Computed values

- YRhPd2B (P4/mmm): r²SCAN resistivity × MFP, worst axis 15.3 ×10⁻¹⁶ Ω m²
- Ag$_{14}$CuGe (Amm2): r²SCAN resistivity × MFP, worst axis 13.8 ×10⁻¹⁶ Ω m²
- MgSc$_4$ (I4/m): r²SCAN resistivity × MFP, worst axis 23.3 ×10⁻¹⁶ Ω m², degree of spin polarization of the current -25 %
- Pd$_6$Sr$_2$Sb (C2/m): r²SCAN resistivity × MFP, worst axis 23.0 ×10⁻¹⁶ Ω m²
- La$_5$SbSe$_4$ (I4/mmm): r2SCAN+rVV10 resistivity × MFP, worst axis 21.5 ×10⁻¹⁶ Ω m²
- Zr3Cu2Si4 (C2/m): r²SCAN resistivity × MFP, worst axis 38.5 ×10⁻¹⁶ Ω m²
- Zn$_3$PtIr$_2$La$_3$ (P$\bar{6}$2m): r²SCAN resistivity × MFP, worst axis 28.4 ×10⁻¹⁶ Ω m²
- Ca3Zn3In (C2/m): r²SCAN resistivity × MFP, worst axis 29.5 ×10⁻¹⁶ Ω m²